Calculated properties

Li8I7Cl in Fm-3m by GGA-PBE (remark: doubtful: it includes the strain energy of another functional's geometry) => mixing energy relative to LiCl and LiI in the Fm-3m structure 24.04 meV/atom